Computed values

crystal & symmetry & case & theory & remark & result \\
\hline
orthorhombic TiTaNb & Fmm2, no. 42 & - & r2SCAN & - & magnetic moment per atom 0.0 μ_B/atom \\
C11H15Cl2NO2 & P21 & - & r2SCAN+rVV10 & - & bulk modulus K 12 GPa \\
cubic Sr$_3$LaP$_3$ & P2$_1$3, no. 198 & (110) facet, outermost layer P, subsurface SrLaP$_2$, from the bulk band edges & r2SCAN+rVV10 & - & E$_{vac}$ − E$_{VBM}$ 3.9 eV \\
orthorhombic ordered Mg$_{0.75}$Zn$_{0.25}$O & Pmmm, no. 47 & +2.4% isotropic strain within the (001) plane & r2SCAN & - & Tr(κ$_L$)/3 at 300 K 13.76 W/mK; orientation-averaged phonon thermal conductivity at 300 K for isotopically pure material 14.09 W/mK \\
Sc4SbS2 & C2/m & - & r2SCAN+rVV10 & - & calculated density 4.00 g/cc; ΔE vs. competing phases 182 meV per atom; cohesion energy 5.13 eV/atom; Fermi-level density of states 0.53 per eV per atom \\
orthorhombic YRhGe & Pnma, no. 62 & - & r2SCAN & - & electron–phonon coupling constant λ 0.38; relative contribution of the three lowest phonon branches to λ 22 %; superconducting transition temperature 0.18 K; superconducting critical temperature T$_c$ (anisotropic calculation) 0.21 K; Tc (McMillan) 0.20 K; T$_c$^AD 0.21 K \\
triclinic C$_{13}$H$_{20}$N$_2$O & P-1, no. 2 & Cl$_{\mathrm{O}}$ center & HSE06 & - & (1+/0) donor level above the valence band 1.75 eV; donor ionization energy (1+/0) 3.54 eV; acceptor ionization energy (0/1-) 3.40 eV; (0/1-) acceptor level below the conduction band 1.88 eV \\
tetragonal ordered BaZn$_2$In$_{0.5}$Al$_{1.5}$ & P-4m2, no. 115 & - & r2SCAN & - & ⟨q$_{Bader}$⟩(Ba) 1.19 e; ⟨q$_{Bader}$⟩(Zn) -0.74 e; ⟨q$_{Bader}$⟩(In) -0.25 e; ⟨q$_{Bader}$⟩(Al) 0.28 e \\
rhombohedral MgCdZnS$_3$ & R3m, no. 160 & - & LDA & doubtful: it includes the strain energy of another functional's geometry & formation energy -1.0 eV/atom \\
tetragonal HfZr$_4$Zn & P4/mmm, no. 123 & +0.75% isotropic strain within the (100) plane & r2SCAN & - & V/N 22 A^3/atom \\
rhombohedral Nb$_3$WMo$_2$Co$_7$ & R3m, no. 160 & Ag$_{\mathrm{Mo}}$ center (8-fold site), sublattice concentration 1/8 & r2SCAN & doubtful: the average over energy may be far from the value at the Fermi level itself, and can even change the other way & electronic DOS in a window of about ±0.4 eV centered on the Fermi energy 1.071 states/eV per atom \\
monoclinic Ti$_4$NSe$_5$ & C2/m, no. 12 & - & r2SCAN & - & absorption cross section per particle volume (C$_{abs}$/V) for a small sphere immersed in water, 400 to 700 nm 17 μm²/μm³; absorption cross section per particle volume (C$_{abs}$/V) for a small sphere immersed in water, 700 to 1350 nm 5.1 μm²/μm³ \\
Ag2GaAlTe4 & I-4 & - & HSE06 & - & calculated E$_g$ 1.6 eV \\
Rb3CuI2 & Immm & +1.5% biaxial strain in the (001) plane, other dimensions held & MACE-MPA-0 (machine-learned potential) & - & minimum optical phonon frequency ω$_{min}$ at the Γ point (imaginary modes negative) 30.60 cm-1 \\
monoclinic Cs$_2$AgP$_2$O$_7$ & Cc, no. 9 & - & r2SCAN & - & energy above the hull (EAH) 0.0 meV per atom; cohesion energy 4.65 eV/atom; calculated density 3.85 g/cc \\
trigonal RbInVCl$_6$ & P-31c, no. 163 & - & r2SCAN+U+rVV10 & - & nearest-neighbour bond length d(V–Cl) 2.49 Å; nearest-neighbour bond length d(In–Cl) 2.53 Å; nearest-neighbour bond length d(Rb–Cl) 3.23 Å \\
monoclinic Sc$_2$V$_2$O$_7$ & C2/m, no. 12 & moments aligned ferromagnetically & SOGGA & - & formation energy -2.9 eV/atom \\
EuNi(OH)2Cl2 & P3m1 & - & HSE06 & - & calculated smallest direct band-gap energy E$_g$,dir 0.86 eV \\
rhombohedral ordered YSe$_{0.75}$S$_{0.25}$ & R-3m, no. 166 & - & r2SCAN+rVV10 & - & formation energy -2.1 eV/atom \\
4H-SiC & P6$_3$mc, no. 186 & vanadium replacing silicon next to germanium replacing silicon & HSE06 & - & complex binding energy for Ge$_{\mathrm{Si}}$[0] + V$_{\mathrm{Si}}$[1+] -> (Ge$_{\mathrm{Si}}$-V$_{\mathrm{Si}}$)[1+] (isolated defects minus complex) 0.02 eV; complex binding energy for Ge$_{\mathrm{Si}}$[0] + V$_{\mathrm{Si}}$[0] -> (Ge$_{\mathrm{Si}}$-V$_{\mathrm{Si}}$)[0] (isolated defects minus complex) 0.01 eV; complex binding energy for Ge$_{\mathrm{Si}}$[0] + V$_{\mathrm{Si}}$[1-] -> (Ge$_{\mathrm{Si}}$-V$_{\mathrm{Si}}$)[1-] (isolated defects minus complex) -0.03 eV \\
cubic Hg$_2$Nb$_2$O$_7$ & Fd-3m, no. 227 & - & r2SCAN & - & rigidity modulus 74.7 GPa; elastic modulus (E) 195 GPa; Poisson ratio (ν) 0.31; calculated density 8.06 g/cc; B 168 GPa; Ranganathan–Ostoja-Starzewski anisotropy index 0.03 \\
AlN & - & W$_{\mathrm{i}}$ center, growth conditions most conducive to defect formation & r2SCAN with HSE06 band edges & further charges may be stable & defect formation energy at the valence band maximum (q = +3) 2.74 eV; defect formation energy at the valence band maximum (q = +2) 4.95 eV; defect formation energy at the valence band maximum (q = +1) 7.96 eV; defect formation energy at the valence band maximum (q = 0) 11.89 eV \\
hexagonal CaLaCu$_2$ & P6$_3$/mmc, no. 194 & - & r2SCAN & - & ⟨q$_{Bader}$⟩(Ca) 1.22 e; ⟨q$_{Bader}$⟩(La) 1.15 e; ⟨q$_{Bader}$⟩(Cu) -1.19 e \\
Y3CoGa3 & C2/m & - & r2SCAN & - & elastic constant C$_{46}$ 3.7 GPa \\